| Compound | Symmetry | System | Theory | Result |
|---|---|---|---|---|
| WCo2Ni | P4/mmm | - | PET-OMat-S (machine-learned potential) | ΔEf 0.0 eV atom⁻¹ |
| CuAu2F8 | P21/c | (011) surface, ending in F over F, Au and F, from the bulk band edges | r2SCAN | E_vac − E_VBM 8.4 eV |
| Hg2MoO4 | P2/c | - | HSE06 | ΔEf -1.2 eV atom⁻¹ |
| NaBiSe2 | R3m | - | r2SCAN | ΔEf -0.8 eV atom⁻¹ |